Computed values

CsPbHgBr5 (C2/c) by r²SCAN+rVV10 → mean net atomic charge of Cs from Bader analysis 0.86 e, mean net atomic charge of Pb from Bader analysis 1.21 e, mean net atomic charge of Hg from Bader analysis 0.72 e, mean net atomic charge of Br from Bader analysis -0.56 e
CoSbP (P2₁/c, No. 14) by DFT (r2SCAN) → hull distance 34 meV atom⁻¹, E_coh 3.87 eV/atom, density 7.20 g/cm3, DFT+SOC formation energy -0.312 eV/atom
SnTl₂Cl₆ (Fm3̄m, No. 225) by r²SCAN+rVV10 → electron occupation of the 6s subshell per thallium atom 2.0, Tl 6s-band center vs. VBM (occupied states) -2.46 eV, electron occupation of the 6p subshell per thallium atom 0.7, electron occupation of the 5s subshell per tin atom 1.0, Sn 5s-band center vs. VBM (occupied states) -7.72 eV, electron occupation of the 5p subshell per tin atom 1.8
AgPtK (Imma, No. 74) by r²SCAN+rVV10 → E_f -0.1 eV/atom
In₂ZnIrBa (P4/mmm, No. 123) by DFT (r2SCAN) → imaginary part of the interband dielectric function at 3 eV 17, imaginary part of the interband dielectric function at 5 eV 6.0
WCaBa₂O₆ (I4/m, No. 87) by DFT (r2SCAN) → percent expansion of the a axis for 1% volume expansion 0.34, percentage change in lattice constant c for a volume change of 1% 0.31
In₃Pt₂Ti₂Y (Amm2, No. 38) by DFT (r2SCAN) → unscreened Drude plasma frequency ħω_p 3.18 eV, lowest of the three principal unscreened plasma energies 1.94 eV, lowest plasmon excitation energy 12.98 eV, solar absorptivity of the opaque material 40 %, T_vis of a 10 nm film 18 %, width of the energy range where the principal components of Re ε differ in sign 0.09 eV
Cu₂Ir₂Ca₃Si₄ (Immm, No. 71) by DFT (r2SCAN) → imaginary part of the interband dielectric function at 3 eV 8.2, imaginary part of the interband dielectric function at 5 eV 7.8
PtSnF6 (C2/m) by r²SCAN+rVV10 → second-order elastic constant C44 29.9 GPa, second-order elastic constant C55 17.2 GPa, second-order elastic constant C66 14.5 GPa, second-order elastic constant C15 -5.6 GPa, second-order elastic constant C25 -12.4 GPa, second-order elastic constant C35 -5.6 GPa
In₂AlSe₃ (P1, No. 1), uniaxial [010] strain of +2.4% by rev-vdW-DF2 → energy relative to the unstrained structure 2.882 meV atom⁻¹, axial stress under uniaxial loading (tensile positive) 1.373 GPa
bixbyite In2O3 (Ia-3), Na on In's site, site 24d at 0.28 0 0.25 by DD-RSH-CAM (remark: further charges may be stable) → zero-phonon line energy E_ZPL for capture of a hole by the defect with charge 0 2.10 eV, Franck–Condon shift for hole capture at charge 0 1.67 eV, mean energy of the phonons coupled to hole capture by a centre of charge 0 79 meV, S (Huang–Rhys, lower bound) for h⁺ capture at q = 0 21.3, classical hole capture barrier (q = 0) 0.03 eV
BaO₆Br₂ (C2/c, No. 15) by rMGGAC → calculated minimum vertical band gap 5.132 eV
AlZn₂Ta (P4/mmm, No. 123) by DFT (r2SCAN) → density 9.44 g/cm3, energy relative to competing phases 43 meV atom⁻¹, E_coh 3.82 eV/atom, electronic density of states at the Fermi level N(EF) 0.20 per eV per atom
c-BAs by DFT (r2SCAN) → ⟨ε_static⟩ 9.4, mean polar phonon frequency 87 meV, average phonon energy 55 meV
BaNi(SeO3)2 (Pnma) by r²SCAN+U → shortest Se–O bond length 1.68 Å, shortest Ni–O bond length 2.07 Å, shortest Ba–O bond length 2.79 Å
Bi3O2S3 (I4/mmm), O vacancy, in the growth that favours it most by r²SCAN+rVV10 with HSE06 band edges → defect formation energy at mid-gap 0.73 eV
Al₄Ni₂ScCa (Amm2, No. 38) by DFT (r2SCAN) → DOS at the Fermi level 0.49 per eV per atom
Fe₅Te₆O₁₈Cl₂ (P1, No. 1) by r²SCAN+U+rVV10 → onset of opposite-spin states below the top of the valence band 0.89 eV, energy of the other spin channel's band edge above the conduction band minimum 0.26 eV
Zn₂TeO₃F₂ (Pnma, No. 62) by DFT (r2SCAN) → calculated direct gap Eg^dir 4.37 eV, calculated electronic band gap Eg with SOC included 4.31 eV
CuCaP₄O₁₂ (C2/c, No. 15), (001) surface plane, terminated by 2 O over O by DFT (r2SCAN) → mean surface energy γ 0.61 J/m², surface LUMO depth below the bulk conduction band minimum 0.25 eV, tensile surface stress averaged over both faces and all in-plane directions 0.3 N/m
Au₄TeSe₅ (I4/m, No. 87) by DFT (PBEsol) → optical constant n at 589 nm 1.792, optical extinction coefficient at a wavelength of 193 nm 1.637
Ta₃AgS₆ (P6₃/mcm, No. 193) by DFT (r2SCAN) → bulk elastic modulus 65 GPa
PdMnBi₂O₆ (R3, No. 146) by r²SCAN+U and HSE06 (remark: signs depend on the cell's orientation) → e11 -0.44 C/m², e14 0.01 C/m², e15 1.72 C/m², e22 1.28 C/m², e31 1.81 C/m², e33 2.51 C/m²
RbSb2 (C2/m), Rb vacancy by r²SCAN+rVV10 with HSE06 band edges → trap level Et − Ev (-1/0) 0.08 eV, trap depth Ec − Et (-1/0) 0.80 eV